Computed values

Be1 N2 Si1 (space group Pca2_1, No. 29) by HSE => calculated smallest valence-to-conduction band separation at the same k-point 5.76 eV, ρ 3.27 g/cm³, energy relative to competing phases -139 meV/atom; vs measured: Be1 N2 Si1 (wurtzite, P63mc): density = 3.12 g/cm³ (pycnometric)
Co4 Ge4 Sc2 Zr1 (space group Immm, No. 71) by r²SCAN => distance between the nearest cobalt and germanium atoms 2.39 Å, distance between the nearest scandium and germanium atoms 2.77 Å, distance between the nearest zirconium and germanium atoms 2.78 Å
Co2 Te2 Y5 (space group Cmcm, No. 63) by r2SCAN+rVV10 => modulus of rigidity (G) 37.8 GPa, E 95.2 GPa, transverse contraction ratio 0.26, ρ 6.06 g/cm³, bulk modulus under hydrostatic loading 65.8 GPa, universal anisotropy index A^U 0.17
Am1 K3 O6 Ra2 (space group C2/m, No. 12) by r²SCAN => volume 20 A^3/atom
RhHgTl3 (space group Pm-3m) by Eliashberg theory (on r2SCAN's linear response, with PBEsol's spin-orbit correction) => electronic heat capacity coefficient calculated with r2SCAN, after any correction for spin-orbit interaction 6.92 mJ/(mol K²), r2SCAN superconducting critical temperature from the anisotropic Eliashberg equations with any spin–orbit coupling (SOC) correction applied 0.4 K, λ 0.50, isotropic Migdal–Eliashberg critical temperature 0.3 K, clean-limit λ_L (r2SCAN, SOC-corrected where applicable) 62 nm, r2SCAN superconducting coherence length in the clean limit, including any spin-orbit correction 1832 nm
Br6 Cs5 Tl1 (space group C2/m, No. 12) by r2SCAN+rVV10 shifted to the HSE06 gap => n(0) 1.70, optical dielectric constant 2.90, index of refraction at 589 nm 1.74, Δn (long-wavelength limit) 0.001, double refraction for 589 nm light 0.001, V_d 28
Ge1 Hf1 Na2 Te4 (space group P2/m, No. 10) by r2SCAN+rVV10 => distance to the convex hull 22 meV/atom, cohesive energy per atom 3.70 eV/atom, ρ 5.88 g/cm³, spin-orbit-corrected formation energy per atom -0.811 eV/atom
Pm-3m LaZn (100)/Cmcm La3TaO7 (001) by r2SCAN+rVV10 => smallest cross-interface atomic separation 2.29 Å